First-principles data

We ran r2SCAN+U on the iron molybdenum oxide FeMoO3 (No. 2) and found that its cell volume per atom is 11.3 A^3/atom.
We ran N12 on Eu$_{2}$AgAuAs$_{2}$ (P-6m2) (under uniaxial strain of +3% in the [1-100] direction) and found that its DOS near E$_{F}$ (about ±0.2 eV) is 0.541 states/eV per atom, its spin polarization P close to the Fermi level is 91.00 % and its highest spin moment of any atom is 6.662 Bohr magnetons.
We ran DFT (r2SCAN) on YFe6Zn6 (Immm) and found that its shortest Fe–Fe distance is 2.47 Å, its d$_{NN}$(Fe–Zn) is 2.53 Å, its shortest Zn–Zn distance is 2.57 Å and its d$_{NN}$(Y–Zn) is 3.00 Å.
We ran DFT (r2SCAN) on Hf3Ti7Ga3Sb3 (P-62m) and found that its worst-axis resistivity scaling figure of merit ρ$_{0}$ × λ is 35.5 ×10⁻¹⁶ Ω m².
We ran r2SCAN+rVV10 with HSE06 band edges on interstitial As in CaAl2Si2-type BaCd2As2 (P-3m1) (remark: further charges may be stable) and found that its number of unpaired electrons in the +3 charge state is 0.00, its number of unpaired electrons in the +2 charge state is 1, its number of unpaired electrons in the +1 charge state is 0.00, its number of unpaired electrons in the 0 charge state is 1 and its number of unpaired electrons in the -1 charge state is 0.00.
We ran SevenNet-l3i5 (machine-learned potential) on Mg2LaPd (Cmcm) and found that its G$_{Hill}$ is 11.84 GPa, its Hill Young's modulus E$_{H}$ is 33.04 GPa, its Poisson's ratio (Voigt–Reuss–Hill average) is 0.395, its v$_{L}$ (polycrystal) is 3.659 km/s, its polycrystalline shear wave velocity is 1.524 km/s and its Debye temperature derived from elastic moduli is 178.1 K.
We ran hybrid DFT (HSE06) on a vacant Mg site (Va$_{\mathrm{Mg}}$) in ordered Mg$_{0.2}$Zn$_{0.8}$S (P3m1) (Wyckoff site 1a, x = 0, y = 0, z = 0) and found that its E(0/+2) - E$_{VBM}$ is 0.61 eV, its E$_{CBM}$ - E(0/+2) is 2.84 eV, its E(−1/0) - E$_{VBM}$ is 0.99 eV, its E$_{CBM}$ - E(−1/0) is 2.46 eV, its E(−2/−1) - E$_{VBM}$ is 1.17 eV and its E$_{CBM}$ - E(−2/−1) is 2.28 eV.
We ran DFT (r2SCAN) on recoil-free γ-ray resonance absorption by ruthenium-99 in YZr$_{2}$Ru (Immm) and found that its δ$_{IS}$ (Ru, rel. to Ru metal) is 0.08 mm/s, its electric quadrupole interaction parameter eQV_zz for ruthenium is 0.47 mm/s, its Ru-site V$_{zz}$ is 6.03 ×10²¹ V/m² and its EFG asymmetry parameter η at the Ru site is 0.83.
When Sc$_{4}$Ni$_{3}$In (R-3m) (constrained to the Sc$_{4}$Pd$_{3}$In lattice) is calculated with hybrid DFT (HSE06), the K$_{0}$ is 65 GPa.
When Hf$_{2}$Ni$_{2}$Cu$_{3}$ (C2/m) is calculated with DFT (r2SCAN), the electronic density of states at the Fermi level N(E$_{F}$) is 0.60 per eV per atom.
We ran r2SCAN+rVV10 on MnSbSe$_{2}$Br (Pnma) (T/K = 300) and found that its size of cubic forces relative to harmonic forces in per cent for classical thermal motion is 20, its percentage share of four-phonon interactions in the scattering of heat-conducting phonons is 8 and its tunnelling contribution as a percentage of thermal conductivity is 20.
We ran r2SCAN+rVV10 on Sr$_{5}$As$_{2}$OSe (Cmc2$_{1}$) and found that its isochoric specific heat capacity (298 K) is 0.313 kJ/(kg K).
When interstitial Ti (Ti$_{\mathrm{i}}$) in In$_{2}$Ti$_{2}$O$_{7}$ (C2/m) (growth conditions giving the lowest defect formation energy) is calculated with r2SCAN with HSE06 band edges, the formation energy at the VBM for charge state +4 is -9.44 eV, the formation energy at the VBM for charge state +3 is -6.63 eV, the formation energy at the VBM for charge state +2 is -3.18 eV and the formation energy at the VBM for charge state 0 is 4.56 eV.
When ZrVNb$_{2}$ (Imm2) is calculated with r2SCAN+D3(BJ), the DOS near E$_{F}$ (about ±0.4 eV) is 1.186 states/eV per atom, the spin polarization P close to the Fermi level is -1.20 % and the highest spin moment of any atom is 2.295 Bohr magnetons.
We ran r2SCAN+rVV10 with HSE06 band edges on Mo-site Ba (Ba$_{\mathrm{Mo}}$) in molybdenite (molybdenum disulphide) (P6$_{3}$/mmc) (remark: further charges may be stable) and found that its zero-phonon line for electron capture in charge state 0 is 1.11 eV, its relaxation energy for electron capture in charge state 0 is 0.11 eV and its PL peak position for radiative electron capture by the 0 charge state is 1.00 eV.
We ran HSE06 + SOC on holes in octalithium silicate (P6$_{3}$cm) (remark: The holes are so heavy that they may hop rather than move in bands, which the calculation assumes) and found that its Seebeck coefficient (1e+18 cm⁻³ doping, 600 K) is 853 μV K⁻¹, its Seebeck coefficient (1e+19 cm⁻³ doping, 600 K) is 655 μV K⁻¹, its Seebeck coefficient (1e+20 cm⁻³ doping, 600 K) is 457 μV K⁻¹ and its Seebeck coefficient (1e+21 cm⁻³ doping, 600 K) is 260 μV K⁻¹.
When Li$_{8}$HfO$_{6}$ (R-3) is calculated with DFT (r2SCAN), the Hf-site V$_{zz}$ is -6.11 ×10²¹ V/m², the EFG asymmetry parameter η at the Hf site is 0.00, the modulus of the hafnium nuclear quadrupole coupling e²Qq/h is 498 MHz, the highest Hf NQR frequency is 107 MHz, the O-site V$_{zz}$ is -1.01 ×10²¹ V/m² and the EFG asymmetry parameter η at the O site is 0.67.
We ran DFT (r2SCAN) on Zr$_{7}$Cr$_{6}$ (R-3m) (constrained to the Ta$_{7}$Cr$_{6}$ lattice) and found that its DOS near E$_{F}$ (about ±0.4 eV) is 0.994 states/eV per atom.
When Ta$_{3}$Mn$_{3}$Co$_{3}$AlGa$_{2}$ (Imm2) is calculated with DFT-PBEsol, the polycrystalline shear wave velocity is 3.241 km/s and the Debye temperature derived from elastic moduli is 461.2 K.
We ran DFT-PBEsol on Mg$_{6}$MnAs$_{2}$ (P-62m) (under uniaxial strain of +1.5% in the [0001] direction) and found that its lattice parameter a is 7.132 Å, its unit-cell parameter c is 4.045 Å, its ρ$_{calc}$ is 3.268 g/cc, its average nearest-neighbor distance ⟨d$_{NN}$⟩ is 2.763 Å, its shortest bond length from As to its first coordination sphere is 2.700 Å and its distance from arsenic to the furthest atom in its first coordination sphere is 2.966 Å.
We ran DFT (r2SCAN) on W$_{4}$Mo$_{5}$(100) (I4/mmm) (terminated by a half-occupied layer of Mo over W$_{2}$Mo) and found that its work function is 2.96 eV.
When Hf$_{4}$MnIr$_{3}$ (I4/mmm) is calculated with DFT (r2SCAN), the λ$_{dip}$ (reflectance) is 710 nm and the reflectivity at the dip wavelength is 47 %.
We ran DFT (r2SCAN) on Sc$_{6}$MgZn$_{5}$ (Immm) and found that its bare plasma frequency ω$_{pl}$ is 3.42 eV, its square root of the mean-square Fermi velocity is 3.42 ×10⁵ m/s, its product of resistivity and mean free path is 15.5 ×10⁻¹⁶ Ω m², its smallest principal plasma frequency is 3.23 eV, its ω$_{p}$,max is 3.55 eV and its ρλ product along the best axis is 14.7 ×10⁻¹⁶ Ω m².
We ran r2SCAN + SOC on ZnSnSbP (Cc) (remark: The undoped crystal's own electrons and holes change the coefficient by 10 μV/K or more up to 10¹⁸ per cm³ at 600 K and up to 10¹⁹ at 900 K, and the second set's often at heavier doping and lower temperature too. Those values hang on the gap, and on giving electrons and holes the same relaxation time. r2SCAN usually makes a gap too narrow. HSE06 gives these bands a gap of 0.91 eV) and found that its ratio of electrical conductivity to relaxation time at 300 K without doping is 3e-05 ×10¹⁸ per Ω m s, its ratio of electrical conductivity to relaxation time at 600 K without doping is 0.018 ×10¹⁸ per Ω m s and its ratio of electrical conductivity to relaxation time at 900 K without doping is 0.23 ×10¹⁸ per Ω m s.